[r²SCAN+U] KNiFeF6 (R-3m): net magnetic moment = 0.00 μB per atom
[r²SCAN+U] CrTiSiO5 (#2) (remark: the magnetic order is undecided): net magnetic moment = 0.00 μB per atom
[r²SCAN] Rb3TeF (#221): net magnetic moment = 0.00 μB per atom
[r²SCAN+rVV10] Ba2SnI6 (#157): net magnetic moment = 0.00 μB per atom
[r²SCAN+rVV10] CuSe (#187): net magnetic moment = 0.00 μB per atom
[r²SCAN] RbSn2 (#194): net magnetic moment = 0.00 μB per atom
[r²SCAN] BeInGaF4 (#62): net magnetic moment = 0.00 μB per atom
[PBEsol] MoRhCo2 (P4/mmm): net magnetic moment = 0.14 μB per atom
[r²SCAN] Ni2BiSb (#187): net magnetic moment = 0.00 μB per atom
[r²SCAN] Sc3Zr2Ru2Al3 (#139): net magnetic moment = 0.00 μB per atom
[r²SCAN] ZrAg (#63): net magnetic moment = 0.16 μB per atom
[PBE] Eu3Ga2As4 (C2/c): net magnetic moment = 2.33 μB per atom
[r²SCAN+rVV10] Pb3O2(SO4) (#11): net magnetic moment = 0.00 μB per atom
[PBE] Ba2W3P3 (#187): net magnetic moment = 0.00 μB per atom
[r²SCAN] Hg3GaSn2F9 (#2): net magnetic moment = 0.00 μB per atom
[HSE06] rhombohedral Ba2BiSbO6: net magnetic moment = 0.00 μB per atom
[PBEsol] Sc2InN (#194): net magnetic moment = 0.00 μB per atom
[r²SCAN] KAuH3 (#139): net magnetic moment = 0.00 μB per atom
[PBE] Li3MnO4 (#31): net magnetic moment = 0.00 μB per atom
[PBE] BiAsTe (#11): net magnetic moment = 0.00 μB per atom
[PBEsol] VAlN2 (#115): net magnetic moment = 0.40 μB per atom
[PBE] PtSiSb (#198): net magnetic moment = 0.00 μB per atom
[PBEsol] In2Sb (#164): net magnetic moment = 0.00 μB per atom
[r²SCAN] ThP2O7 (#19): net magnetic moment = 0.00 μB per atom